Calculated properties

r2SCAN meta-GGA run on Ba6ZrO8 (Fm-3m) finished: energy of formation = -2.99 eV per atom
r2SCAN meta-GGA run on Y₄HfN₅ (yttrium hafnium nitride) (I4), (001) slab, Y₄HfN₅-terminated, with Y₄HfN₅ beneath finished: work function = 1.70 eV
r2SCAN meta-GGA run on Sn₅GeSi₃C (Cm), ε_biax = -4.5% in the (001) plane, all other strains zero (remark: without LO-TO splitting) finished: top optical phonon = 597 cm⁻¹
HSE06 hybrid DFT run on Tl2PdSe2 (Pbam) finished: energy of formation = -0.45 eV per atom
r2SCAN+rVV10 with HSE06 band edges run on P-3m1 ZrS2(0001) on P-3m1 CaMg2Bi2(0001) finished: valence offset (film less substrate) = -1.73 eV, conduction offset (film less substrate) = -0.630 eV
r2SCAN with HSE06 band edges run on ordered CuIn₀.₅Al₀.₅S₂ (I-42m), magnesium replacing aluminum, growth conditions most conducive to defect formation finished: formation energy with Fermi level in mid gap = 0.28 eV
r2SCAN meta-GGA run on GdTc₃O₁₂ (gadolinium technetium oxide) (R3c) finished: mean Bader charge (Gd) = 2.30 e, mean Bader charge (Tc) = 2.63 e, mean Bader charge (O) = -0.85 e
HSE06+D3 run on SeS₃ (P1) finished: computed band gap = 2.61 eV
r2SCAN+rVV10 run on C40 NbGe₂(0001) on a hexagonal WSe₂(0001) substrate (remark: this method failed a lab check: work of separation) finished: work of separation = 0.525 J/m²
r2SCAN meta-GGA run on ErMoB₃ (erbium molybdenum boride) (P2₁/m) finished: plasma frequency = 3.45 eV, rms Fermi velocity = 5.12 ×10⁵ m/s, resistivity times mean free path = 22.4 ×10⁻¹⁶ Ω m², lowest plasma frequency = 3.06 eV, highest plasma frequency = 4.01 eV, resistivity times mean free path along best axis = 17.6 ×10⁻¹⁶ Ω m²
PBE+D3 run on Ce7Ni3 (P63mc) (remark: it relaxed far from the starting structure) finished: lattice constant a = 9.343 Å, lattice constant c = 5.888 Å
HSE06 + SOC run on KInTe₂ (potassium indium telluride) (I4/mcm), holes finished: highest power factor over relaxation time (300 K) = 11 ×10¹⁰ W/(m K² s), highest power factor over relaxation time (600 K) = 25 ×10¹⁰ W/(m K² s), highest power factor over relaxation time (900 K) = 37 ×10¹⁰ W/(m K² s)
r2SCAN meta-GGA run on intermetallic La₃Zn₂Ga₉ (Immm) finished: states at the Fermi level per eV per atom of its element (La 5d) = 0.51, states at the Fermi level per eV per atom of its element (La 4f) = 0.090, states at the Fermi level per eV per atom of its element (Zn 3d) = 0.011, states at the Fermi level per eV per atom of its element (Ga 4s) = 0.042, states at the Fermi level per eV per atom of its element (Ga 4p) = 0.19
HSE06 hybrid DFT run on Y₆W₀.₂₅Te₀.₇₅O₁₂ (R-3), random alloy finished: computed band gap with spin-orbit coupling = 4.53 eV
optB88-vdW run on 2H-SnS2 (P-3m1), Bi substituting for Sn, 1 in 9 finished: computed gap between filled and empty levels = 0.000 eV
r2SCAN+rVV10 run on K4OBr2 (I4/mmm) finished: quadrupole coupling size (Br) = 15.4 MHz, highest NQR line (Br) = 7.72 MHz
r2SCAN+rVV10 run on CaYAsSe (R3m) finished: band centre from the valence band top (filled shells, Se 4p) = -3.01 eV
r2SCAN+rVV10 run on C₅H₉Cl₂O₃V (C2/c) finished: field gradient Vzz (V) = -6.36 ×10²¹ V/m², field gradient's asymmetry (V) = 0.99, quadrupole coupling size (V) = 8.00 MHz, highest NQR line (V) = 1.53 MHz
r2SCAN+rVV10 run on NaSnSb (sodium tin antimonide) (P6₃mc) finished: colour CIELAB (L*) = 74, colour CIELAB (a*) = 0.00, colour CIELAB (b*) = -4, colour CIELAB (C*) = 4
r2SCAN meta-GGA run on CaAg3F6 (Cmmm) finished: energy above hull = 62 meV/atom, cohesive energy = 3.68 eV/atom, density = 5.03 g/cm³
r2SCAN meta-GGA run on intermetallic YZr₅Al₃ (P6₃/mcm) finished: electrons per atom (filled shells, Y 4d) = 2.2, band centre from the Fermi level (filled shells, Y 4d) = -1.48 eV, electrons per atom (filled shells, Zr 4d) = 3.1, band centre from the Fermi level (filled shells, Zr 4d) = -1.33 eV, electrons per atom (filled shells, Al 3p) = 2.4, band centre from the Fermi level (filled shells, Al 3p) = -1.89 eV
r2SCAN+rVV10 run on Au₂O₃Se₃S (C2/m) finished: volume = 19.0 Å³ per atom
r2SCAN+rVV10 run on Cs₂Ho₂HfS₆ (cesium holmium hafnium sulfide) (C2/m) finished: volume = 29.1 Å³ per atom
r2SCAN with HSE06 band edges run on Sr4CaO5 (I4/m), interstitial H, in the growth that favours it most finished: formation energy with Fermi level in mid gap = 1.11 eV
r2SCAN meta-GGA run on Y₃Fe₂Ge₄ (yttrium iron germanide) (C2/m) finished: states at the Fermi level per eV per atom of its element (Y 4d) = 0.48, states at the Fermi level per eV per atom of its element (Fe 3d) = 0.81, states at the Fermi level per eV per atom of its element (Ge 4s) = 0.021, states at the Fermi level per eV per atom of its element (Ge 4p) = 0.16
r2SCAN meta-GGA run on Y₂ZrScP₂ (yttrium zirconium scandium phosphide) (Immm), -0.8% (001) biaxial strain finished: lowest optical phonon at the zone centre (negative if imaginary) = 125.6 cm⁻¹
r2SCAN meta-GGA run on intermetallic Sc₄CoPd₂ (R-3m) finished: shear modulus = 39.8 GPa, Young's modulus = 104 GPa, Poisson ratio = 0.31, density = 5.59 g/cm³, hydrostatic bulk modulus = 91.6 GPa, universal anisotropy index = 0.64
r2SCAN+U run on ytterbium chromite (YbCrO₃) (Pnma) finished: sizes of spin moments (with spin-orbit coupling, Yb) = 0.81 μB, sizes of spin moments (with spin-orbit coupling, Cr) = 2.33 μB
HSE06 hybrid DFT run on pyrochlore lanthanum zirconate, oxygen vacancy, on the 48f position with (x, y, z) = (0.42, 0.12, 0.12) (remark: further charges may be stable) finished: transition level above valence band (+2/+1) = 3.76 eV, transition level below conduction band (+2/+1) = 1.84 eV, transition level above valence band (+1/0) = 4.35 eV, transition level below conduction band (+1/0) = 1.25 eV, transition level above valence band (0/-1) = 4.66 eV, transition level below conduction band (0/-1) = 0.94 eV
r2SCAN + SOC run on Ti2Co2Sn (R-3m) finished: orbital moments (spins along c, Co) = 0.050 μB, orbital moments (spins along a, Co) = 0.050 μB
r2SCAN+rVV10 run on Ba₂SrSb₂ (barium strontium antimonide) (P-3m1), at a temperature of 300 K finished: frequency below which heat is carried (50%) = 30 cm-1, frequency below which heat is carried (90%) = 96 cm-1
r2SCAN meta-GGA run on C2H6Zn (P21/c) finished: computed band gap = 4.70 eV